With MVS, we obtain for Cr2Fe (P-3m1, No. 164) (remark: another spin order may be lower) a total magnetic moment per formula unit of 2.70 μB.